Simulation summary

Q: What does r2SCAN+rVV10 give for AlHSe in C2/m, No. 12?
A: The unit-cell volume (12 atoms) is 202.4 Å³.

Task: estimate the PET-OMat-S (machine-learned potential) result for YAl₇N₈ (yttrium aluminum nitride) in P4/mmm, No. 123.
Answer: unit-cell volume (16 atoms) 151.7 Å³

Task: estimate the PBE result for cubic Laves phase LaIr₂.
Answer: unit-cell volume 463.4 Å³ and number of atoms in the cell 24

Task: estimate the r²SCAN result for SrPdP (strontium palladium phosphide) in P6₃/mmc, No. 194.
Answer: unit-cell volume (6 atoms) 132.2 Å³

Task: estimate the PBEsol result for the Sr-Cd-Sn compound SrCdSn in P6₃mc, No. 186.
Answer: unit-cell volume 168.0 Å³ and number of atoms in the cell 6

Q: What does PBEsol give for Ca₂Pd₃AuSi₄ (calcium palladium gold silicide) in C222, No. 21?
A: The unit-cell volume (20 atoms) is 348.6 Å³.

Q: What does PET-OMat-S+D3(BJ) (machine-learned potential) give for SiGeBi2Se6 in P31m?
A: The unit-cell volume is 268.9 Å³, the number of formula units Z is 1 and the volume per atom is 26.89 Å³.

Q: What does PBEsol give for CsCl-type RbBr in Pm-3m, No. 221?
A: The unit-cell volume (Z = 1) is 67.69 Å³ and the volume per atom is 33.85 Å³.

Q: What does PBEsol give for B6P in R-3m?
A: The unit-cell volume (hexagonal axes, 42 atoms) is 364.2 Å³.

Task: estimate the r²SCAN result for YIn(PO₄)₂ in I-4m2, No. 119.
Answer: unit-cell volume (Z = 2) 276.5 Å³

Q: What does HSE06+D3(BJ) give for V₄SeS₇ in R3m, No. 160?
A: The unit-cell volume (hexagonal axes) is 626.1 Å³, the number of formula units Z is 3 and the volume per atom is 17.39 Å³.

Task: estimate the r²SCAN result for the Lu-Nb-Al compound LuNb₂Al₄ in I4/mmm, No. 139.
Answer: unit-cell volume 253.8 Å³, number of atoms in the cell 14 and volume per atom 18.13 Å³

Task: estimate the r²SCAN result for Ti₃AlSi₂ (titanium aluminum silicide) in Pnma, No. 62.
Answer: unit-cell volume 370.3 Å³ and number of formula units Z 4

Task: estimate the PBEsol result for Mn2NiSn in P4/mmm.
Answer: unit-cell volume 54.14 Å³ and number of atoms in the cell 4

Q: What does r2SCAN+rVV10 give for NbPTe₃Se in C2/c, No. 15?
A: The unit-cell volume is 3757 Å³ and the number of formula units Z is 24.

Task: estimate the PBEsol result for CdSnSb2 in P3m1.
Answer: unit-cell volume (Z = 1) 137.6 Å³

Q: What does SCAN+rVV10 give for TeO₂ in Pmc2₁, No. 26?
A: The unit-cell volume (Z = 4) is 178.7 Å³.

Task: estimate the GFN1-xTB (tight binding) result for Al₃PAs₂ in P6₃mc, No. 186.
Answer: unit-cell volume 258.0 Å³ and number of formula units Z 2

Q: What does r²SCAN give for LiBiF4 in I41/amd?
A: The unit-cell volume is 318.6 Å³ and the number of formula units Z is 4.

Task: estimate the PET-MAD-S 1.6 (machine-learned potential) result for the Sc-Pd-Cd compound ScPd₂Cd in Fm-3m, No. 225.
Answer: unit-cell volume (16 atoms) 276.6 Å³

Task: estimate the optB88-vdW result for double perovskite Ba2ScNbO6 in Fm-3m.
Answer: unit-cell volume (Z = 4) 568.4 Å³

Task: estimate the r2SCAN+rVV10 result for HfF₄ (hafnium fluoride) in I4/mmm, No. 139.
Answer: unit-cell volume (Z = 2) 128.7 Å³ and volume per atom 12.87 Å³

Q: What does PBEsol give for the Ag-Cu-Sn compound Ag₃Cu₃Sn₂ in Pm, No. 6?
A: The unit-cell volume (8 atoms) is 130.0 Å³ and the volume per atom is 16.25 Å³.

Task: estimate the r²SCAN result for Y3InO6 in R-3.
Answer: unit-cell volume (hexagonal axes) 868.2 Å³ and number of formula units Z 6

Task: estimate the r²SCAN result for the Pt-Sn compound PtSn in P2₁3, No. 198.
Answer: unit-cell volume 161.0 Å³, number of formula units Z 4 and volume per atom 20.13 Å³

Task: estimate the r²SCAN result for the Co-Ni-Pt compound Co₈Ni₃Pt₅ in P4/mmm, No. 123.
Answer: unit-cell volume (Z = 1) 198.6 Å³ and volume per atom 12.41 Å³

Q: What does PBEsol give for CdPtCl₆ (cadmium platinum chloride) in R-3, No. 148?
A: The unit-cell volume (hexagonal axes, Z = 3) is 536.1 Å³.

Q: What does r²SCAN give for the La-Pd-Zn compound La₄PdZn in F-43m, No. 216?
A: The unit-cell volume (96 atoms) is 2865 Å³.

Task: estimate the rev-vdW-DF2 result for MgIn₂H₈ (magnesium indium hydride) in P-3m1, No. 164.
Answer: unit-cell volume 161.8 Å³ and number of atoms in the cell 11

Q: What does PBEsol give for the Ti-Cr compound Ti₄Cr in I4/m, No. 87?
A: The unit-cell volume is 154.0 Å³ and the number of atoms in the cell is 10.

Task: estimate the r²SCAN result for BaSnF₆ (barium tin fluoride) in Fm-3m, No. 225.
Answer: unit-cell volume (Z = 4) 758.2 Å³

Task: estimate the r2SCAN+U result for MgVO₂ (magnesium vanadium oxide) in P4/mmm, No. 123.
Answer: unit-cell volume 39.04 Å³, number of formula units Z 1 and volume per atom 9.760 Å³